DFT results

r2SCAN+rVV10 predicts that Bi₃ScS₆ in P2₁/m (calculated at 300 K) has a lattice thermal conductivity (a) of 0.55 W/(m K), a lattice thermal conductivity (b) of 1.3 W/(m K) and a lattice thermal conductivity (c) of 0.69 W/(m K).